DFT results

compound, space group, method, real permittivity ε′ at 633 nm, ε″(633 nm)
rhombohedral Sr2PtCu, R3m, r2SCAN+rVV10, -2.6, 6.3